DFT results

crystal; space group; theory; result; experimental value
Nb3Mo5; #229; PBEsol; "lowest ω_opt(Γ) (< 0 if imaginary) 161.6 cm^-1; orientation-averaged linear thermal expansion coefficient αL(300 K) 5.001 ppm/°C; mean Gruneisen parameter ⟨γ⟩ (300 K) 1.521; heat capacity at 300 K under constant pressure 189.28 J/(mol K); entropy at 298.15 K 229.44 J/(mol K)"; -
Sr3S2Se; #164; r2SCAN; "lowest ω_opt(Γ) (< 0 if imaginary) 84.18 cm^-1; orientation-averaged linear thermal expansion coefficient αL(300 K) 13.20 ppm/°C; α⊥c(300 K) 13.23 ppm/°C; c-axis coefficient of thermal expansion (CTE) at 300 K 13.13 ppm/°C; mean Gruneisen parameter ⟨γ⟩ (300 K) 1.425; heat capacity at 300 K under constant pressure 145.50 J/(mol K)"; -
NiTe2 (nickel ditelluride); #205; PBEsol; "lowest ω_opt(Γ) (< 0 if imaginary) 74.22 cm^-1; heat capacity at 300 K under constant pressure 73.95 J/(mol K); entropy at 298.15 K 116.16 J/(mol K)"; NiTe2 (CdI2 type, P-3m1): heat capacity 75.93 J/(mol K) (298.15 K, calorimetry), standard entropy 120.3 J/(mol K) (298.15 K, relative to 0 K, zero-point entropy excluded, calorimetry)
Mg3RhAg2; #123; PBEsol; "lowest ω_opt(Γ) (< 0 if imaginary) 80.62 cm^-1; orientation-averaged linear thermal expansion coefficient αL(300 K) 17.11 ppm/°C; mean Gruneisen parameter ⟨γ⟩ (300 K) 1.853; heat capacity at 300 K under constant pressure 144.90 J/(mol K); entropy at 298.15 K 205.86 J/(mol K)"; -